First-principles data

Cd6Se5Te (space group Cm, no. 8) by MACE-MPA-0 (machine-learned potential) → volume of the conventional unit cell (24 atoms) 751.5 Å³
ordered CoGe0.25Si0.75 (space group R3, no. 146) by AM05 → volume of the conventional unit cell (hexagonal axes) 258.3 Å³, number of atoms in the cell 24
CaN2O4Ta2Zn (space group I-42m, no. 121) by PBEsol → volume of the conventional unit cell 232.5 Å³, number of atoms in the cell 20
ordered GaP0.6As0.4 (space group R3m, no. 160) by PBEsol → volume of the conventional unit cell (hexagonal axes, 30 atoms) 632.5 Å³
Ba2Cd (space group P4/mmm, no. 123) by r2SCAN+rVV10 → volume of the conventional unit cell 143.0 Å³, number of formula units Z 1, volume per atom 47.68 Å³
fluorite-type Al2Cu (space group Fm-3m) by PET-OMat-S (machine-learned potential) → volume of the conventional unit cell 192.3 Å³, number of atoms in the cell 12
Cu19O20 (space group P-1, no. 2) by r2SCAN+U+rVV10 → volume of the conventional unit cell 407.5 Å³, number of atoms in the cell 39, volume per atom 10.45 Å³
wurtzite GaN (space group P63mc) by PBEsol → volume of the conventional unit cell (4 atoms) 45.46 Å³, volume per atom 11.36 Å³
ordered K0.75Rb0.25NaTe (space group P-43m, no. 215) by SevenNet-0+D3(BJ) (machine-learned potential) → volume of the conventional unit cell (12 atoms) 465.2 Å³
NbNi2Ti (space group Pmmn, no. 59) by r2SCAN → volume of the conventional unit cell (Z = 2) 111.4 Å³
Cl2CsO2P (space group Pnma, no. 62) by r2SCAN → volume of the conventional unit cell 572.2 Å³, number of atoms in the cell 24, volume per atom 23.84 Å³
BaSb2Sn (space group P2_1/m, no. 11) by r2SCAN+rVV10 → volume of the conventional unit cell (8 atoms) 274.3 Å³